First-principles data

According to PBEsol, PdPt3SiGe3 [Pm] has a volume of the unit cell (Z = 1) of 126.3 Å³ and a volume per atom of 15.78 Å³.
According to PBE, W₃Mo₂CrN₆ [C2/m] has a volume of the conventional unit cell (24 atoms) of 239.4 Å³ and a volume per atom of 9.973 Å³.
At the r2SCAN level, corundum-type Ga₂O₃ shows a volume of the conventional unit cell (hexagonal axes, 30 atoms) of 289.2 Å³.
According to r2SCAN, EuGa₁₈B₅ON₂₃ [P1] has a unit cell volume of 508.8 Å³ and a number of atoms in the cell of 48.
According to MS1, Zr2N2O [I4/mmm] has a volume of the unit cell of 178.0 Å³, a number of atoms in the cell of 10 and a volume per atom of 17.80 Å³.
At the PET-OMAD-S (machine-learned potential) level, PtNi₃Al₄ [R3] shows a volume of the unit cell (hexagonal axes, Z = 3) of 304.2 Å³ and a volume per atom of 12.68 Å³.
According to PBEsol+D3(BJ), CdPbSSe [P3m1] has a unit cell volume (12 atoms) of 352.6 Å³.
At the r2SCAN level, AgCuSnBi [P3m1] shows a unit cell volume of 89.68 Å³ and a number of formula units Z of 1.